First-principles data

Ta₄Cr₃Fe [Pmmm] by r2SCAN meta-GGA => N(EF) with SOC 0.59 per eV per atom, cohesive energy Ec including the spin-orbit interaction 5.61 eV atom⁻¹
HgIn₄As₄S [R3m], on the lattice of HgIn4As4Se by r2SCAN meta-GGA => mean nearest-neighbor separation 2.613 Å, S-site bond length averaged over the 4 nearest neighbours 2.655 Å